[PBEsol] rhombohedral KNbO3 (R3m): conventional cell volume (hexagonal axes) = 192.7 Å³, number of formula units Z = 3
[SevenNet-0 (machine-learned potential)] Sb2Sn2O7 (Fd-3m): cell volume (Z = 8) = 1199 Å³
[r2SCAN] AgCuF5 (C2/c): cell volume V = 367.4 Å³, number of atoms in the cell = 28
[PBEsol] Mn4CoIr7 (C2) (remark: not the ground state; doubtful): unit cell volume = 306.1 Å³, number of atoms in the cell = 24
[PBEsol] TiTa2Nb2 (I4/mmm): volume of the conventional unit cell = 173.3 Å³, number of atoms in the cell = 10
[r2SCAN] PbHfO3 (R3m): cell volume (hexagonal axes, 15 atoms) = 214.0 Å³, volume per atom = 14.27 Å³
[EAM (force field)] CoAg3Cu2 (C2/m): volume of the unit cell = 176.4 Å³, number of atoms in the cell = 12
[PBE] Ba6SiGeO10 (I-42m): unit-cell volume = 646.3 Å³, number of formula units Z = 2
[r2SCAN+D3(BJ)] C2HgN2Se2 (P21/c): unit-cell volume (14 atoms) = 297.5 Å³, volume per atom = 21.25 Å³
[r2SCAN+U] RbLiNpO3 (Cmcm): unit cell volume = 392.6 Å³, number of atoms in the cell = 24
[r2SCAN] ZrAg5Ga (P4/mmm): cell volume = 133.1 Å³, number of formula units Z = 1
[LAK] chalcopyrite lithium indium telluride: volume of the unit cell (16 atoms) = 561.1 Å³
[PET-OMAD-S (machine-learned potential)] MgNb2Ir3 (P4/mmm): cell volume V (Z = 1) = 92.25 Å³, volume per atom = 15.38 Å³
[r2SCAN] Bi5PS6 (C2/m): unit cell volume = 615.8 Å³, number of formula units Z = 2
[PBEsol] CuTlS2 (P-4m2): volume of the conventional unit cell (4 atoms) = 87.21 Å³
[HSE06] AgY2AsTe2 (I-4m2): unit cell volume (12 atoms) = 432.3 Å³
[r2SCAN+rVV10] α-beryllium sulfate: cell volume V (Z = 2) = 134.8 Å³
[PBE+D3] dicobalt boride (I4/mcm): volume of the conventional unit cell = 101.4 Å³, number of atoms in the cell = 12
[r2SCAN+U] dolomite-type SrSn(BO3)2: volume of the conventional unit cell (hexagonal axes, Z = 3) = 357.6 Å³
[rev-vdW-DF2] delta-yttrium dihydride (Fm-3m): unit cell volume = 140.4 Å³, number of atoms in the cell = 12
[PBEsol] Si2CP4 (Aea2): cell volume V = 550.5 Å³, number of formula units Z = 4
[r2SCAN] K4NiPdTe4 (C2/m): volume of the conventional unit cell (Z = 2) = 641.6 Å³
[r2SCAN] LaLuNb2S8 (I-4): volume of the unit cell (Z = 2) = 565.9 Å³
[HSEsol] CuCdBS3 (P1): conventional cell volume (12 atoms) = 201.7 Å³